[DFT-r2SCAN] HfTiO4 in I41/a, neutral Ti vacancy, Ti-rich: change in total magnetic moment = 0.0 μB